Computed values

formula, symmetry, functional, result
Y3NiAl3Ge2, P-62m, DFT-r2SCAN, C11 146 GPa; C12 58.8 GPa; C13 61.2 GPa; C33 186 GPa; C44 94.4 GPa
MgIr4Zn2Ge, P4/mmm, DFT-r2SCAN, C11 375 GPa; C12 135 GPa; C13 156 GPa; C33 321 GPa; C44 114 GPa; C66 93.7 GPa
Ni2ZrSnO6, R3, r2SCAN+U, C11 309 GPa; C12 148 GPa; C13 135 GPa; C33 267 GPa; C44 96.2 GPa; C14 -5.8 GPa
GaVO2, C2/m, r2SCAN+U, C46 -14.4 GPa
CuS3O9, Cc, r2SCAN and HSE06, C44 22.7 GPa; C55 19.0 GPa; C66 14.8 GPa; C15 -8.6 GPa; C25 2.4 GPa; C35 0.5 GPa
Na2GeSe3, P2_1/c, r2SCAN+rVV10, C46 -1.0 GPa
InCr2F6, C2, r2SCAN+U, C46 -3.0 GPa
Zn2SiO5, Imm2, DFT-r2SCAN, C11 147 GPa; C12 98.2 GPa; C13 71.5 GPa; C22 191 GPa; C23 60.8 GPa; C33 137 GPa